Within DD-r²SCANH with spin-orbit coupling, orthorhombic barium germanate is found to have a DD-r²SCANH direct–fundamental gap difference Eg,dir − Eg of 0.05 eV.

Within DD-r²SCANH with spin-orbit coupling, ilmenite-type magnesium metagermanate [R-3] is found to have a DD-r²SCANH direct–fundamental gap difference Eg,dir − Eg of 0.12 eV.

Within DD-r²SCANH with spin-orbit coupling, cubic SrZrO3 [Pm-3m] is found to have a DD-r²SCANH direct–fundamental gap difference Eg,dir − Eg of 0.36 eV.

Al2 In1 P3 [Cc] was studied in DD-r²SCANH with spin-orbit coupling, where its DD-r²SCANH direct–fundamental gap difference Eg,dir − Eg equals 0.21 eV.

Within DD-r²SCANH with spin-orbit coupling, Al2 Hg1 Te4 [Pc] is found to have a DD-r²SCANH direct–fundamental gap difference Eg,dir − Eg of 0.10 eV.

Lu1 Na1 O2 [R-3m] was studied in DD-r²SCANH with spin-orbit coupling, where its DD-r²SCANH direct–fundamental gap difference Eg,dir − Eg equals 0.00 eV.

Within DD-r²SCANH with spin-orbit coupling, CdZnSi2As2P2 [P1] is found to have a DD-r²SCANH direct–fundamental gap difference Eg,dir − Eg of 0.00 eV.

O12 Po1 Y6 [R-3] was studied in DD-r²SCANH with spin-orbit coupling, where its DD-r²SCANH direct–fundamental gap difference Eg,dir − Eg equals 0.14 eV.